compound & space group & functional & result \\
\hline
KNF6 & R-3m & r2SCAN & E_hull 251 meV per atom; energy of cohesion 2.16 eV atom⁻¹; D_calc 2.73 g/cc \\
CeCuOTe & P21/m & r2SCAN & Ce–O nearest-neighbor distance 2.35 Å; Cu–Te nearest-neighbor distance 2.62 Å \\
Rh2MgYGe2 & No. 164 & AM05 & electronic DOS in a window of about ±0.2 eV centered on the Fermi energy 0.433 states/eV per atom \\
Sn3InY2 & No. 65 & r2SCAN & average Bader volume of Y 17.3 Å3; average Bader volume of In 26.3 Å3; average Bader volume of Sn 31.5 Å3 \\